Computed values

1. MgHg2Be2S5 (space group Imm2): SCAN+rVV10 unit cell volume 398.1 Å³, number of formula units Z 2, volume per atom 19.91 Å³
2. VMoSiO5 (space group C2/c): r2SCAN+U unit cell volume (Z = 4) 377.9 Å³